Task: estimate the PBEsol result for Li2TlPO4 in I-42m.
Answer: lowest optical phonon at the zone centre (negative if imaginary) 68.36 cm⁻¹

Q: What does r2SCAN give for ScZr3Mo8 in R3m?
A: The mean Bader basin volume (Sc) is 11.1 Å³, the mean Bader basin volume (Zr) is 15.1 Å³ and the mean Bader basin volume (Mo) is 20.2 Å³.

Q: What does LDA give for a neutral arsenic-site vacancy (V_{As}) (6-fold site) in K7TaAs4 in Pmn2_1 (24-atom cell, from the pure elements) (remark: doubtful: it includes the strain energy of another functional's geometry)?
A: The formation energy is 3.43 eV.

Task: estimate the r²SCAN+SOC result for FeCo3 in P4/nmm.
Answer: magnetic anisotropy energy -0.029 meV per magnetic atom and spin magnetisation 2.22 T

Q: What does r2SCAN give for Hf4InC2Te in P-6m2?
A: The states at the Fermi level per eV per atom of its element (Hf 5d) is 0.24, the states at the Fermi level per eV per atom of its element (In 5s) is 0.022, the states at the Fermi level per eV per atom of its element (In 5p) is 0.087, the states at the Fermi level per eV per atom of its element (C 2p) is 0.024, the states at the Fermi level per eV per atom of its element (Te 5s) is 0.001 and the states at the Fermi level per eV per atom of its element (Te 5p) is 0.089.

Task: estimate the LDA result for InGeS3 in P-31m.
Answer: formation energy -0.49 eV per atom

Task: estimate the r2SCAN result for CaCu2GaAl in P4/nmm.
Answer: unscreened plasma energy of free electrons 6.14 eV, least unscreened plasma energy over polarisations 5.03 eV, lowest plasmon 12.89 eV, plasmonic quality −ε1/ε2 at 633 nm 1.3, sunlight absorbed by an opaque piece 23 % and daylight through a 10 nm film 32 %

Task: estimate the PBEsol result for NbPtCu4 in F-43m.
Answer: lowest optical phonon at the zone centre (negative if imaginary) 100.8 cm⁻¹

Q: What does r2SCAN give for ordered Zr0.5Ti0.5TaN2 in Pmm2?
A: The lattice constant a is 3.006 Å, the lattice constant b is 5.461 Å, the lattice constant c is 5.232 Å, the density is 10.77 g/cm³, the mean distance to the nearest neighbour is 2.184 Å and the shortest distance from Ti to its first shell of neighbours is 2.193 Å.

Q: What does PBEsol give for Zr4Co7Ge6 in Im-3m?
A: The formation energy is -0.67 eV per atom.

Task: estimate the r²SCAN+SOC result for holes in the valence band of Sr2PdF6 in Cmce (remark: The holes are so heavy that they may hop rather than move in bands, which the calculation assumes).
Answer: Seebeck coefficient at 900 K (doping 1e+18 per cm³) 824 μV/K, Seebeck coefficient at 900 K (doping 1e+19 per cm³) 629 μV/K, Seebeck coefficient at 900 K (doping 1e+20 per cm³) 430 μV/K and Seebeck coefficient at 900 K (doping 1e+21 per cm³) 226 μV/K

Q: What does PBEsol give for Cs2Zn3Zr2S8 in P-1?
A: The lowest optical phonon at the zone centre (negative if imaginary) is 19.19 cm⁻¹, the mean electronic relative permittivity is 5.813 and the long-wavelength refractive index (mean over directions) is 2.411.

Task: estimate the r²SCAN+rVV10 shifted to the HSE06 gap result for SiH2SeS in P1.
Answer: refractive index at long wavelengths 2.12, electronic permittivity 4.49, refractive index at 589 nm 2.20, birefringence at long wavelengths 0.124, birefringence at 589 nm 0.161 and onset of direct absorption at 1 per μm 3.46 eV

Task: estimate the r²SCAN+rVV10 with HSE06 band edges result for antisite mercury on the sulfur sublattice (Hg_{S}) in ordered Mg0.25Hg0.75S in P-43m.
Answer: transition level above valence band (+2/+1) 1.34 eV, transition level below conduction band (+2/+1) 0.02 eV, transition level above valence band (+1/0) 1.36 eV and transition level below conduction band (+1/0) 0.01 eV

Q: What does r²SCAN with HSE06 band edges give for a gallium substitutional on beryllium (Ga_{Be}) in wurtzite beryllium selenide in P6_3mc (in the growth that favours it most)?
A: The formation energy with Fermi level at valence band top (charge +1) is -0.89 eV, the formation energy with Fermi level at valence band top (charge 0) is 2.02 eV and the formation energy with Fermi level at valence band top (charge -1) is 5.01 eV.

Q: What does r²SCAN+rVV10 give for BaCeCuSeS2 in Cmcm?
A: The net magnetic moment is 0.00 μB per atom.

Task: estimate the r2SCAN result for Ba2Y3Si2O8F5 in Pba2.
Answer: energy above hull 3 meV/atom, cohesive energy 6.47 eV/atom and density 4.77 g/cm³

Q: What does HSE06@PBE give for Ba2CdS3 in Pnma (+1.8% shear strain between [100] and [001])?
A: The theoretical smallest direct gap is 3.071 eV.

Task: estimate the HSE06+SOC result for an In0.25Ga0.75P0.6875Sb0.3125/GaAs0.625Sb0.375 heterostructure, pseudomorphic on GaAs0.625Sb0.375(001).
Answer: electron barrier from the first layer into the second -0.196 eV, hole barrier from the first layer into the second -0.160 eV, theoretical first layer's gap 1.12 eV and theoretical second layer's gap 0.766 eV

Q: What does r2SCAN give for KNaCdO2 in C2/c?
A: The formation energy is -1.32 eV per atom.

Task: estimate the r²SCAN+rVV10 with HSE06 band edges result for orthorhombic V3B4(110) on a trirutile zinc antimonate (100) substrate (remark: this method failed a lab check: a barrier's change between two metals on one substrate).
Answer: electron barrier -0.382 eV and hole barrier 3.19 eV

Task: estimate the r2SCAN result for EuIr4In2Ge4 in I-42m.
Answer: volume 19.1 Å³ per atom

Q: What does a learned potential give for amorphous Sc-doped SiO2 (19 cation % Sc)?
A: The density is 2.391 g/cm³, the number density is 67.716 atoms/nm³ and the mean coordination of the cations is 4.236.

Q: What does r²SCAN with HSE06 band edges give for a nitrogen-site vacancy (V_{N}) in calcium azide in Fddd (site 16g at 0.12 0.12 0.5)?
A: The unpaired electrons (charge +1) is 0.00, the unpaired electrons (charge 0) is 1 and the unpaired electrons (charge -1) is 2.